Simulation summary

DFT (r2SCAN) run on InCu₃Pd₄ (P4/mmm, #123) finished: unscreened Drude ħω_p = 5.84 eV, smallest principal Drude plasma energy ħω_p = 5.57 eV, plasmonic quality factor −ε_1/ε_2 at 633 nm = 0.46, solar energy absorption of an opaque layer = 35 %, luminous transmittance of a 10 nm thick film = 28 %, spectral width of the indefinite-permittivity range = 0.00 eV
HSE06+D3 run on AsSe₂ (C2/m, #12), isolated sheet, 1 monolayer finished: cleaving energy = 0.24 J/m2
DFT (r2SCAN) run on antimony phosphate (SbPO₄) (Cmcm, #63) finished: hull distance = 56 meV/atom, crystal binding energy relative to isolated atoms = 4.85 eV per atom, density = 4.32 g/cc, formation enthalpy with spin-orbit coupling = -1.961 eV per atom; vs experimental value: SbPO4 (P21/m): density = 4.45 g/cm³ (X-ray density)
DFT (r2SCAN) run on rhombohedral zinc germanate finished: Pugh's ductility index (B/G) = 4.09, longitudinal sound velocity v_L = 5.83 km s⁻¹, shear-wave speed c_s = 2.50 km s⁻¹, v_m = 2.83 km s⁻¹, Debye temperature = 356 K, κ_ph,min = 1.1 W/mK
r2SCAN+rVV10 with HSE06 band edges run on SrAs (101̄0) (P6̄2m)/Te (101̄0) (P3₁21) interface finished: hole barrier from SrAs into Te = -0.46 eV, electron barrier from Te into SrAs = -0.30 eV
Boltzmann equation in PET-MAD, on a structure that the potential relaxed and DFT didn't run on Ta₄Sn₂BaO₁₃ (Cm, #8), temperature: 300 finished: MLIP-BTE ⟨κ_lat⟩ at 300 K = 1.51 W/mK, κ_L along the highest-κ_L direction (BTE, MLIP, 300 K) = 1.85 W/mK, lowest directional lattice thermal conductivity at 300 K from the Boltzmann transport equation with a machine-learning interatomic potential = 1.23 W/mK, highest-to-lowest directional ratio of lattice thermal conductivity κ_l at 300 K obtained by solving the BTE with a machine learning potential (MLP) = 1.51, average isotopically pure lattice thermal conductivity at 300 K (BTE, machine-learning potential) = 1.51 W/mK, phonon ⟨Γ/ω⟩ at 300 K (MLIP, BTE) = 4.72 %
r2SCAN with HSE06 band edges run on SrAl2O4 (P63), interstitial O, in the growth that favours it most (remark: further charges may be stable) finished: formation energy at the VBM for charge state 0 = 2.31 eV, formation energy at the VBM for charge state -1 = 4.82 eV, formation energy at the VBM for charge state -2 = 7.81 eV
r2SCAN+D4 run on Bi₂ZnF₈ (C2/m, #12), fluorine-site oxygen (next to 1 Bi and 1 Zn), sublattice concentration 1/32 finished: total spin magnetic moment of the cell = 1 Bohr magnetons, maximum atom-resolved spin moment = 0.861 Bohr magnetons